Computed values

Q: What does r2SCAN give for GaAl4As4Bi (I-4m2)?
A: The isotropic average of the lattice thermal conductivity tensor at 300 K is 22.26 W m-1 K-1, the lattice thermal conductivity perpendicular to the c axis at 300 K is 27.98 W m-1 K-1 and the Tr(κ_L)/3 at 300 K with zero isotopic mass variance is 22.43 W m-1 K-1.

Task: estimate the PET-OMAD-S (machine-learned potential) result for Al2GaN3 (P3m1) (3 GPa).
Answer: isotropic average of the lattice thermal conductivity tensor at 300 K 140.5 W m-1 K-1, lattice thermal conductivity perpendicular to the c axis at 300 K 165.7 W m-1 K-1, κ_ph ∥ c at 300 K 90.27 W m-1 K-1 and Tr(κ_L)/3 at 300 K with zero isotopic mass variance 148.4 W m-1 K-1

Task: estimate the PET-MAD-S 1.6 (machine-learned potential) result for ordered Mg0.5Zn0.5O (P4/mmm) (ε_[110] = -1.5%, uniaxial).
Answer: isotropic average of the lattice thermal conductivity tensor at 300 K 17.67 W m-1 K-1, lattice thermal conductivity perpendicular to the c axis at 300 K 19.74 W m-1 K-1, κ_ph ∥ c at 300 K 13.53 W m-1 K-1 and Tr(κ_L)/3 at 300 K with zero isotopic mass variance 18.20 W m-1 K-1

Q: What does PET-OMat-S (machine-learned potential) give for InGaS2 (Pmn21) (-0.8% uniaxial strain along [010]) (remark: doubtful: it relaxed to a cell whose proportions differ from the given one's by over 8%)?
A: The isotropic average of the lattice thermal conductivity tensor at 300 K is 6.724 W m-1 K-1 and the Tr(κ_L)/3 at 300 K with zero isotopic mass variance is 6.753 W m-1 K-1.

Q: What does PBEsol give for GaAgMgSe3 (Cm) (remark: doubtful)?
A: The isotropic average of the lattice thermal conductivity tensor at 300 K is 1.882 W m-1 K-1 and the Tr(κ_L)/3 at 300 K with zero isotopic mass variance is 1.898 W m-1 K-1.